DFT results

Q: What does r2SCAN meta-GGA give for Ca1 O4 V1 Zn1 [Imma, No. 74]?
A: The atomic volume is 12.2 A^3/atom.

Task: estimate the r2SCAN+rVV10 result for AgAlTeSe [I212121].
Answer: atomic volume 27.2 A^3/atom

Q: What does r2SCAN meta-GGA give for Ag2 Au1 Ca5 [I4/mcm, No. 140]?
A: The atomic volume is 28.7 A^3/atom.

Q: What does PET-OMAD-S (machine-learned potential) give for Al1 Ba2 Nb1 O6 [Fm$\bar{3}$m, No. 225]?
A: The atomic volume is 12.6 A^3/atom.